According to r2SCAN+rVV10, Y4AuBiSe2 (P2/m, #10) has an interband part of Im ε(ω) at a photon energy of 3 eV of 7.8 and an interband part of Im ε(ω) at a photon energy of 5 eV of 9.9.
At the DFT-r2SCAN level, Ca2ScPt7Ge3 (I-4m2) shows an interband part of Im ε(ω) at a photon energy of 3 eV of 13 and an interband part of Im ε(ω) at a photon energy of 5 eV of 7.5.
At the DFT-r2SCAN level, Ti3VC4 (I4/mmm, #139) shows an interband part of Im ε(ω) at a photon energy of 0.5 eV of 22, an interband part of Im ε(ω) at a photon energy of 0.75 eV of 13, an interband part of Im ε(ω) at a photon energy of 1 eV of 12, an interband part of Im ε(ω) at a photon energy of 1.25 eV of 12, an interband part of Im ε(ω) at a photon energy of 1.5 eV of 15 and an interband part of Im ε(ω) at a photon energy of 2 eV of 19.
According to DFT-r2SCAN, CaLaGa4 (Immm, #71) has an interband part of Im ε(ω) at a photon energy of 3 eV of 14 and an interband part of Im ε(ω) at a photon energy of 5 eV of 8.6.
According to DFT-r2SCAN, HfPd6Cu2 (C2/m, #12) has an interband part of Im ε(ω) at a photon energy of 0.5 eV of 70, an interband part of Im ε(ω) at a photon energy of 0.75 eV of 56, an interband part of Im ε(ω) at a photon energy of 1 eV of 44, an interband part of Im ε(ω) at a photon energy of 1.25 eV of 36, an interband part of Im ε(ω) at a photon energy of 1.5 eV of 32 and an interband part of Im ε(ω) at a photon energy of 2 eV of 23.
At the DFT-r2SCAN level, La2TaIr4Ge3 (P-4m2) shows an interband part of Im ε(ω) at a photon energy of 3 eV of 17 and an interband part of Im ε(ω) at a photon energy of 5 eV of 11.
According to DFT-r2SCAN, LaPd3Si (Imma, #74) has an interband part of Im ε(ω) at a photon energy of 0.5 eV of 56, an interband part of Im ε(ω) at a photon energy of 0.75 eV of 43, an interband part of Im ε(ω) at a photon energy of 1 eV of 33, an interband part of Im ε(ω) at a photon energy of 1.25 eV of 26, an interband part of Im ε(ω) at a photon energy of 1.5 eV of 22 and an interband part of Im ε(ω) at a photon energy of 2 eV of 19.
At the DFT-r2SCAN level, VFeRu2 (Fm-3m, #225) shows an interband part of Im ε(ω) at a photon energy of 0.5 eV of 28, an interband part of Im ε(ω) at a photon energy of 0.75 eV of 31, an interband part of Im ε(ω) at a photon energy of 1 eV of 39, an interband part of Im ε(ω) at a photon energy of 1.25 eV of 68, an interband part of Im ε(ω) at a photon energy of 1.5 eV of 44 and an interband part of Im ε(ω) at a photon energy of 2 eV of 43.